Simulation summary

La2Al (Pnma) by DFT-r2SCAN -> E_hull 16 meV/atom, atomisation energy per atom 4.13 eV atom⁻¹, DOS(EF) 0.76 per eV per atom, unrenormalized Sommerfeld coefficient γ0 5.34 mJ/(mol K²), crystallographic density Dx 5.48 g/cm^3
trigonal magnesium yttrium nickel silicide MgYNi₂Si₂ (P3̄m1, no. 164) by PBEsol+DMFT -> electronic specific heat coefficient 7.530 mJ/(mol K²)
rhombohedral BaIrF₆ (barium hexafluoroiridate(IV)) (R3̄, no. 148) by DFT-r2SCAN -> CV at 50 K 45.6 J/(mol K), CV at 100 K 94.4 J/(mol K), CV at 200 K 144.8 J/(mol K), CV at 298 K 168.0 J/(mol K), CV at 600 K 190.4 J/(mol K), CV at 1000 K 196.0 J/(mol K)
LuTiO3 (Pnma) by r2SCAN+U -> phonon entropy Sph(50 K) 7.5 J/(mol K), phonon entropy Sph(100 K) 26.0 J/(mol K), phonon entropy Sph(200 K) 66.0 J/(mol K), phonon entropy Sph(298 K) 101.5 J/(mol K), phonon entropy Sph(600 K) 178.0 J/(mol K), phonon entropy Sph(1000 K) 239.0 J/(mol K)
La4CoPt (C2/c) by DFT-r2SCAN -> E_hull 54 meV/atom, atomisation energy per atom 4.80 eV atom⁻¹, DOS(EF) 0.74 per eV per atom, unrenormalized Sommerfeld coefficient γ0 10.50 mJ/(mol K²), crystallographic density Dx 7.51 g/cm^3, E_form (SOC) -0.436 eV atom⁻¹
MnFeZn6 (P4/mmm) by DFT-r2SCAN -> E_hull 4 meV/atom, atomisation energy per atom 2.15 eV atom⁻¹, DOS(EF) 0.35 per eV per atom, unrenormalized Sommerfeld coefficient γ0 6.64 mJ/(mol K²), crystallographic density Dx 7.77 g/cm^3
Ni2CuIn (P4/mmm) by DFT-PBEsol -> lowest optical phonon frequency at Γ (imaginary shown as negative) 125.4 cm⁻¹, coefficient of linear expansion at room temperature averaged over the three principal axes 13.48 ppm/K, Grüneisen constant γ at room temperature 2.146, heat capacity at constant pressure (300 K) 97.84 J/(mol K), S(298.15 K) 132.60 J/(mol K)
Ta2V4Zn3N3 (C2/c) by DFT-r2SCAN -> E_hull 56 meV/atom, atomisation energy per atom 5.22 eV atom⁻¹, DOS(EF) 0.46 per eV per atom, unrenormalized Sommerfeld coefficient γ0 13.0 mJ/(mol K²), crystallographic density Dx 9.44 g/cm^3, E_form (SOC) -0.766 eV atom⁻¹
cubic Rh-Pt compound RhPt₇ (Fm3̄m, no. 225), on the lattice of RhLi7 by PBEsol+DMFT -> electronic specific heat coefficient 42.312 mJ/(mol K²)
tetragonal strontium copper zinc germanide Sr₂Cu₃ZnGe₄ (P4̄m2, no. 115) by DFT-r2SCAN -> E_hull 30 meV/atom, atomisation energy per atom 3.61 eV atom⁻¹, DOS(EF) 0.34 per eV per atom, unrenormalized Sommerfeld coefficient γ0 8.1 mJ/(mol K²), crystallographic density Dx 6.40 g/cm^3
hexagonal cobalt germanide Co₅Ge₃ (P6₃/mcm, no. 193) by PBEsol+DMFT -> electronic specific heat coefficient 59.656 mJ/(mol K²)
tetragonal La-Ru-Au compound La₃Ru₂Au (P4/mmm, no. 123) by DFT-r2SCAN -> E_hull 80 meV/atom, atomisation energy per atom 5.02 eV atom⁻¹, DOS(EF) 0.36 per eV per atom, unrenormalized Sommerfeld coefficient γ0 5.10 mJ/(mol K²), crystallographic density Dx 9.48 g/cm^3, E_form (SOC) -0.385 eV atom⁻¹
ZrTaNi2Si4 (P4mm) by PBEsol+DMFT -> electronic specific heat coefficient 17.968 mJ/(mol K²)
monoclinic Pt-Sn-Bi compound Pt₂SnBi₂ (P2₁/m, no. 11) by r2SCAN+rVV10 -> E_hull 72 meV/atom, atomisation energy per atom 4.50 eV atom⁻¹, DOS(EF) 0.38 per eV per atom, unrenormalized Sommerfeld coefficient γ0 4.45 mJ/(mol K²), crystallographic density Dx 12.36 g/cm^3, E_form (SOC) -0.277 eV atom⁻¹
orthorhombic V-Mn-Ga compound V₂MnGa (Immm, no. 71) by DFT-r2SCAN -> E_hull 41 meV/atom, atomisation energy per atom 4.11 eV atom⁻¹, DOS(EF) 0.89 per eV per atom, unrenormalized Sommerfeld coefficient γ0 8.40 mJ/(mol K²), crystallographic density Dx 6.84 g/cm^3
monoclinic BaLa₂IrO₆(O₂) (P2/m, no. 10) by DFT-r2SCAN -> phonon entropy Sph(50 K) 26 J/(mol K), phonon entropy Sph(100 K) 83 J/(mol K), phonon entropy Sph(200 K) 194 J/(mol K), phonon entropy Sph(298 K) 283 J/(mol K), phonon entropy Sph(600 K) 468 J/(mol K), phonon entropy Sph(1000 K) 614 J/(mol K)